[r²SCAN with the coupling to phonons] Ra4Pt5Cd in C2/m: electronic specific heat coefficient γ calculated with r2SCAN = 5.15 mJ/(mol K²)